DFT results

La2YAl [No. 123] by r2SCAN meta-GGA => distance to the convex hull 62 meV atom⁻¹, cohesive energy 4.09 eV per atom, DOS at EF 0.98 per eV per atom, bare Sommerfeld coefficient 9.28 mJ/(mol K²), crystal density 5.49 g cm⁻³
LaRu2SiAs [No. 107] by PBEsol+DMFT => Sommerfeld coefficient γ 5.000 mJ/(mol K²)
spinel MgTi2O4 by PBEsol+DMFT => Sommerfeld coefficient γ 23.611 mJ/(mol K²)
NiGeSb [No. 166] by PBEsol+DMFT => Sommerfeld coefficient γ 2.382 mJ/(mol K²)
Ga7AlP8 [No. 216] by r2SCAN meta-GGA => lattice vibrational entropy at 50 K 30 J/(mol K), lattice vibrational entropy at 100 K 109 J/(mol K), lattice vibrational entropy at 200 K 270 J/(mol K), lattice vibrational entropy at 298 K 398 J/(mol K), lattice vibrational entropy at 600 K 656 J/(mol K), lattice vibrational entropy at 1000 K 854 J/(mol K)
ErPdTl [No. 189] by r2SCAN meta-GGA => lattice vibrational entropy at 50 K 26.7 J/(mol K), lattice vibrational entropy at 100 K 64.8 J/(mol K), lattice vibrational entropy at 200 K 112.5 J/(mol K), lattice vibrational entropy at 298 K 141.6 J/(mol K), lattice vibrational entropy at 600 K 193.2 J/(mol K), lattice vibrational entropy at 1000 K 231.3 J/(mol K)
Nb3MnFe8 [No. 160] by r2SCAN meta-GGA => distance to the convex hull 4 meV atom⁻¹, cohesive energy 5.04 eV per atom, DOS at EF 0.73 per eV per atom, bare Sommerfeld coefficient 20.8 mJ/(mol K²), crystal density 8.06 g cm⁻³
BaAl4As2O12 [No. 87] by r2SCAN meta-GGA => heat capacity Cv at 50 K 25 J/(mol K), heat capacity Cv at 100 K 80 J/(mol K), heat capacity Cv at 200 K 218 J/(mol K), heat capacity Cv at 298 K 314 J/(mol K), heat capacity Cv at 600 K 422 J/(mol K), heat capacity Cv at 1000 K 454 J/(mol K)